Computed values

Rb2AsPS4 (P1) by optPBE-vdW → cell volume 249.2 Å³, number of atoms in the cell 8
NaPt3Cd4 (P4/mmm) by r2SCAN meta-GGA → cell volume (Z = 1) 142.1 Å³, volume per atom 17.76 Å³